When inverse spinel Mg2O4Sn in Imma is calculated with r2SCAN meta-GGA, the net spin moment is 0.00 μ_B/atom.
When RhS3Sc in C2/m is calculated with r2SCAN meta-GGA, the net spin moment is 0.00 μ_B/atom.
When RbRuO3 in R-3 is calculated with r²SCAN+rVV10, the net spin moment is 0.00 μ_B/atom.
We ran r2SCAN meta-GGA on NiBe7B in R3m and found that its net spin moment is 0.00 μ_B/atom.
We ran r2SCAN meta-GGA on Mn2Ni2N in P4/mmm and found that its net spin moment is 0.00 μ_B/atom.
When Mo2O6·H2O in Cmc21 is calculated with r²SCAN+rVV10, the net spin moment is 0.00 μ_B/atom.
We ran DFT (PBEsol) on BCCa in P-6m2 and found that its net spin moment is 0.00 μ_B/atom.
When MgSrTl in Imm2 is calculated with r2SCAN meta-GGA, the net spin moment is 0.00 μ_B/atom.
When AgAlBe2Te4 in I-4 is calculated with HSE06 hybrid DFT, the net spin moment is 0.00 μ_B/atom.
We ran r2SCAN meta-GGA on ThPa3Co4Sn4 in P-4m2 and found that its net spin moment is 0.00 μ_B/atom.
We ran r2SCAN meta-GGA on GaPt2SiU in P4/nmm and found that its net spin moment is 0.00 μ_B/atom.
We ran r2SCAN meta-GGA on CRu3V in Pm-3m and found that its net spin moment is 0.16 μ_B/atom.
When BiNa2O6Sb in R3 is calculated with r2SCAN meta-GGA, the net spin moment is 0.00 μ_B/atom.
We ran r2SCAN meta-GGA on Co2Ga4K in I4/mmm and found that its net spin moment is 0.00 μ_B/atom.
When CoMnO6Se2 in P2_1/c is calculated with r²SCAN+U, the net spin moment is 0.00 μ_B/atom.
When As2CaIrRh in I-4m2 is calculated with r2SCAN meta-GGA, the net spin moment is 0.00 μ_B/atom.